Computed values

r²SCAN predicts that AsTa in I4₁md, tetragonal has a thermal pressure at 300 K (a) of 3.6 MPa/K, a thermal pressure at 300 K (b) of 3.6 MPa/K and a thermal pressure at 300 K (c) of 3.0 MPa/K. r²SCAN predicts that MAX-phase GaNTi₂ has a thermal pressure at 300 K (a) of 4.1 MPa/K, a thermal pressure at 300 K (b) of 4.1 MPa/K and a thermal pressure at 300 K (c) of 3.8 MPa/K. r²SCAN predicts that CrFeP in Pnma, orthorhombic has a thermal pressure at 300 K (a) of 4.6 MPa/K, a thermal pressure at 300 K (b) of 4.6 MPa/K and a thermal pressure at 300 K (c) of 5.2 MPa/K. r²SCAN gives LiNbO3-type MgO₃Ti in R3c, rhombohedral a thermal pressure at 300 K (a) of 4.2 MPa/K, a thermal pressure at 300 K (b) of 4.2 MPa/K and a thermal pressure at 300 K (c) of 3.5 MPa/K. r²SCAN predicts that AlN₂Sc in Pmc2₁, orthorhombic has a thermal pressure at 300 K (a) of 2.1 MPa/K, a thermal pressure at 300 K (b) of 2.0 MPa/K and a thermal pressure at 300 K (c) of 1.5 MPa/K.